[DFT-r2SCAN] Sc₂NbWC₃H [R3m], species: Al, start: crystal: first-step mass gain due to Al uptake = 2.7 %